Computed values

With r²SCAN, we obtain for Ni2HgCd (space group Fdd2) a formation energy of 0.1 eV/atom.
Calculations on the random-alloy phase of Sc0.5Hf0.5Ru (space group Pm-3m) with r²SCAN yield a formation energy of -0.8 eV/atom.
With revTPSS, we obtain for Sn2CuMg (space group Cmcm) (remark: doubtful: it includes the strain energy of another functional's geometry) a formation energy of -0.1 eV/atom.
With r²SCAN, we obtain for V4Fe2N (space group Fd-3m) a formation energy of -0.5 eV/atom.
Calculations on Ga2Cs2As2O (space group C2/m) with GGA-PBEsol yield a formation energy of -0.9 eV/atom.
Calculations on VBaKO4 (space group Pnma) with r²SCAN yield a formation energy of -2.9 eV/atom.
With r2SCAN+U+rVV10, we obtain for PtCuCl4 (space group C2/c) a formation energy of -0.6 eV/atom.
With r2SCAN+U+rVV10, we obtain for Co2KRbCl8 (space group P-1) a formation energy of -1.2 eV/atom.
Calculations on HgYCsSe3 (space group Cmcm) with r2SCAN+rVV10 yield a formation energy of -1.5 eV/atom.
Calculations on GePb5C5Sn (space group Pmm2) with DFT-LDA (remark: doubtful: it includes the strain energy of another functional's geometry) yield a formation energy of 1.2 eV/atom.
With r²SCAN, we obtain for GaIn5Y6 (space group Cmmm) a formation energy of -0.6 eV/atom.
Calculations on Ca2HgO2Cl2 (space group C2/m) with MACE-MPA-0+D3(BJ) (machine-learned potential) yield a formation energy of -2.3 eV/atom.
With SevenNet-0 (machine-learned potential), we obtain for PtCoRuTa (space group Pmmm) a formation energy of -0.4 eV/atom.
Calculations on RhCdTlF6 (space group P312) with HSE yield a formation energy of -2.0 eV/atom.
With r2SCAN+rVV10, we obtain for LaHf3As4 (space group Pmmn) a formation energy of -1.3 eV/atom.
Calculations on AuCuZr (space group P-6m2) with r²SCAN yield a formation energy of -0.4 eV/atom.
Calculations on AgCd2(PO4)2 (space group P-1) with r²SCAN yield a formation energy of -1.8 eV/atom.
Calculations on TlO3Cl (space group R3m) with SevenNet-l3i5 (machine-learned potential) (remark: doubtful: it relaxed to a cell whose proportions differ from the given one's by over 8%) yield a formation energy of -0.3 eV/atom. As measured, TlO3Cl (phase not stated) has a formation enthalpy of -134 kJ/mol (298 K).
Calculations on Ga3Co2 (space group P4) with r²SCAN yield a formation energy of -0.1 eV/atom.
Calculations on CrTiN (space group P4/nmm) with HSE yield a formation energy of -0.9 eV/atom.
Calculations on IrCu3Ag2 (space group P-3m1) with GGA-PBEsol yield a formation energy of 0.1 eV/atom.
Calculations on Mn5Si3-type Zr5Si3 (space group P6_3/mcm) with r²SCAN yield a formation energy of -0.9 eV/atom. When Zr5Si3 (P63/mcm) is measured, the formation enthalpy is -613 kJ/mol.
With r2SCAN+rVV10, we obtain for PbRbCsBr4 (space group I4mm) a formation energy of -1.6 eV/atom.
With MS-PBEl, we obtain for Mo2Hf2C3N (space group Pmmm) a formation energy of -0.5 eV/atom.